Task: estimate the r2SCAN+rVV10 result for BaPd₂GeSe₄ (I4̄2m) (remark: metallic, and in good metals electrons carry most of the heat).
Answer: Pugh's ratio B/G 2.89, longitudinal wave velocity 3.76 km s⁻¹, S-wave velocity VS 1.83 km s⁻¹, average sound speed v_avg 2.05 km s⁻¹, θD 212 K and minimum lattice contribution to the thermal conductivity 0.49 W/(m·K)

Task: estimate the r2SCAN+D3(BJ) result for the (100) surface of Ga2BAs3 (I-4m2) (9.4 Å film).
Answer: CBM depth below vacuum 4.7 eV

Q: What does r²SCAN give for BeAs₂ (C2/c)?
A: The C44 is 70.2 GPa, the C55 is 70.1 GPa, the C66 is 71.1 GPa, the C15 is 0.1 GPa, the C25 is -0.1 GPa and the C35 is -0.1 GPa.

Task: estimate the SevenNet-0 (machine-learned potential) result for PtAgCu₂ (Pmm2).
Answer: Voigt–Reuss–Hill shear modulus 35.63 GPa, E_Hill 98.64 GPa, Poisson's ratio νH in the Hill approximation 0.384, isotropic aggregate VP 3.937 km s⁻¹, isotropic aggregate VS 1.708 km s⁻¹ and Debye temperature ΘD from the average sound velocity 234.9 K

Task: estimate the r²SCAN result for SrPd₂P₂ (I4/mmm).
Answer: lattice parameter a 4.248 Å, unit cell dimension c 9.774 Å, density 6.825 g/cm^3 and avg. NN distance rNN 2.533 Å
In experiments on it, a = 4.241 Å (ThCr2Si2 type, X-ray powder diffraction).

Q: What does HSE06 with spin–orbit coupling give for electrons in the conduction band of CuAl(SO₄)₂ (C2/m)?
A: The Seebeck coefficient S at T = 600 K and doping concentration 1e+18 cm⁻³ is -520 μV K⁻¹, the Seebeck coefficient S at T = 600 K and doping concentration 1e+19 cm⁻³ is -324 μV K⁻¹ and the Seebeck coefficient S at T = 600 K and doping concentration 1e+20 cm⁻³ is -144 μV K⁻¹.

Q: What does r²SCAN give for Sc₃Ru₂Pd (P4/mmm)?
A: The intraband plasma frequency Ωp is 4.8 eV, the vF,rms is 0.63 ×10⁶ m/s, the electron–phonon coupling-weighted log-average phonon energy ħω_log is 18 meV, the α²F(ω)/ω-weighted RMS phonon energy is 22 meV, the electron-phonon coupling constant λ times mean square phonon energy is 78 meV² and the phonon energy at which the cumulative electron-phonon coupling λ(ω) reaches half its total is 20 meV.

Q: What does r²SCAN give for Ba₂BiZnO₅ (Cmc2₁)?
A: The lightness (L*) is 46, the CIELAB a* is -2, the b* value is 0.00 and the chroma in the CIE L*a*b* colour space is 2.

Q: What does PBEsol give for NaLiZnSe₂ (Cm) (remark: doubtful)?
A: The mean electronic dielectric constant ε∞ is 5.795 and the mean long-wavelength refractive index is 2.407.

Task: estimate the r2SCAN+rVV10 result for K2CePa2Se6 (C2/m).
Answer: zz component of the K electric-field-gradient tensor in its principal axis system -1.09 ×10²¹ V/m², EFG asymmetry parameter η at the K site 0.01, magnitude of the K quadrupole coupling constant 1.59 MHz and highest ν_NQR(K) 0.795 MHz

Task: estimate the r2SCAN+rVV10 result for tetragonal Ag₂CdI₄ (I4̄2m).
Answer: phonon cutoff frequency 153 1/cm, highest longitudinal-optic mode frequency at the Brillouin zone centre 153 1/cm, first moment of the normalized phonon density of states 80 1/cm, ΘD from the first moment of the phonon DOS 153 K, max. phononic bandgap width 21 1/cm and zero-point vibrational energy 14.9 meV/atom

Q: What does r2SCAN+rVV10 give for ZrBi₂ (C2/m)?
A: The real part of the relative permittivity at 633 nm is 6.3 and the Im(ε) at 633 nm is 20.

Q: What does r2SCAN+rVV10 give for La₃HfAs₄ (Cmmm)?
A: The total DOS at the Fermi energy calculated with SOC is 0.26 per eV per atom.

Task: estimate the r2SCAN+D3(BJ) result for ilmenite-type MgSnO₃.
Answer: volume 11 Å³ per atom

Task: estimate the r²SCAN result for La2AgPtO6 (C2/m) (remark: without LO-TO splitting).
Answer: highest optical phonon frequency at Γ 598 1/cm

Task: estimate the PBEsol result for Ba₂As₂O₇ (Imma) (remark: doubtful).
Answer: mean electronic dielectric constant ε∞ 5.333 and mean long-wavelength refractive index 2.309

Q: What does r2SCAN+DMFT at 600 K with a fixed double counting give for LiMgPdSn-type TiFeCoSn (double counting: fixed, bands: r2scan, kelvin: 600)?
A: The proportion of states on the magnetic ions at the poorer edge of the DMFT band gap, defined as 0 if the gap is absent or set by a broad band is 0.00 %.

Task: estimate the r²SCAN result for NiAl₂S₄ (Imma) (remark: without LO-TO splitting).
Answer: highest optical phonon frequency at Γ 440 1/cm

Q: What does r2SCAN+rVV10 give for BaGa₂Te₄ (P4/nbm) (remark: without LO-TO splitting)?
A: The highest optical phonon frequency at Γ is 236 1/cm.

Task: estimate the r2SCAN+rVV10 result for C₁₀H₉BrO₅ (P1̄).
Answer: energy above the ground-state hull 315 meV/atom, E_coh per atom 4.88 eV atom⁻¹ and density 2.00 g/cm^3

Q: What does r²SCAN give for MnZn₅ (Cm)?
A: The zz component of the Mn electric-field-gradient tensor in its principal axis system is -2.83 ×10²¹ V/m², the EFG asymmetry parameter η at the Mn site is 0.66, the magnitude of the Mn quadrupole coupling constant is 22.6 MHz and the highest ν_NQR(Mn) is 6.33 MHz.

Q: What does r2SCAN+rVV10 give for TlNdS₂ (R3̄m)?
A: The zz component of the Tl electric-field-gradient tensor in its principal axis system is -5.99 ×10²¹ V/m², the EFG asymmetry parameter η at the Tl site is 0.00, the zz component of the S electric-field-gradient tensor in its principal axis system is 0.99 ×10²¹ V/m², the EFG asymmetry parameter η at the S site is 0.00, the magnitude of the S quadrupole coupling constant is 1.66 MHz and the highest ν_NQR(S) is 0.830 MHz.

Task: estimate the AMSET (on r2SCAN's bands) result for Ac3AlS6 (Cmc21).
Answer: μn (photodiode) 9.2 cm²/(V s) and photodiode hole mobility μh 6.2 cm²/(V s)

Q: What does r²SCAN give for Ag2ZnO2 (P43212)?
A: The modulus of elasticity in shear is 27.6 GPa, the elastic modulus (E) is 76.1 GPa, the Poisson ratio is 0.38, the density is 7.36 g/cm^3, the bulk modulus (K) is 102 GPa and the elastic anisotropy index Aᵁ is 0.49.

Task: estimate the r2SCAN+rVV10 result for NaLi₂AcBi₂ (P3̄m1) (for T = 300 K).
Answer: κph 4.2 W/(m·K), isotope-pure lattice thermal conductivity (LTC) 4.2 W/(m·K), lattice thermal conductivity at a grain size of 100 nm 2.6 W/(m·K), lattice component of thermal diffusivity 2.9 mm²/s, volumetric specific heat at constant volume 1.44 MJ/(m³ K) and anharmonic phonon line width in % of frequency (heat-capacity-weighted average) 1.5

Task: estimate the r²SCAN result for YAg₂ScSe₄ (P2/m).
Answer: C11 74.0 GPa, C12 45.9 GPa, C13 54.5 GPa, C22 118 GPa, C23 47.6 GPa and C33 102 GPa

Q: What does r2SCAN with spin–orbit coupling give for Y3CuSnS7 (P63)?
A: The magnitude of the valence-band spin splitting is 33 meV and the energy separation of the spin-split conduction bands is 1 meV.

Q: What does r²SCAN give for CrFeRu₂ (P4/mmm)?
A: The zz component of the Ru electric-field-gradient tensor in its principal axis system is -1.78 ×10²¹ V/m², the EFG asymmetry parameter η at the Ru site is 0.48, the magnitude of the Ru quadrupole coupling constant is 19.8 MHz and the highest ν_NQR(Ru) is 5.70 MHz.

Task: estimate the PBEsol+DMFT result for V2AgPd5 (I4/mmm) (on the lattice of V2NiPd5).
Answer: maximum PM-phase persistent d-shell moment 2.066 Bohr magnetons and maximum short-time (τ = 0) d-shell moment 2.611 Bohr magnetons

Task: estimate the r²SCAN result for Ca4Ta6O19 (I23).
Answer: phonon free energy Fph(50 K) 65 meV/atom, phonon free energy Fph(100 K) 63 meV/atom, phonon free energy Fph(200 K) 52 meV/atom, phonon free energy Fph(298 K) 33 meV/atom, phonon free energy Fph(600 K) -60 meV/atom and phonon free energy Fph(1000 K) -238 meV/atom

Task: estimate the r2SCAN+SOC result for LuInC₃N₆ (R3).
Answer: directional harmonic mean hole mass ⟨1/mh*⟩⁻¹ 1.472 m_e and ΔE_mix vs. R32 Lu₂C₃N₆ and R32 In₂C₃N₆ 0.497 meV/atom

Q: What does r2SCAN with HSE06 band edges give for a N-site vacancy (VN) in BeCN₂ (I4̄2d) (remark: further charges may be stable)?
A: The zero-phonon line for hole capture in charge state 0 is 4.05 eV, the dFC (hole capture, initial charge state 0) is 1.88 eV, the mean energy of the phonons coupled to hole capture by a centre of charge 0 is 104 meV, the crossing-point barrier for nonradiative multiphonon hole capture by the center in charge state 0 is 0.63 eV, the free-to-bound emission peak (radiative hole capture, initial q = 0) is 2.17 eV and the emission bandwidth at 300 K for hole capture by a center of charge 0 is 1.06 eV.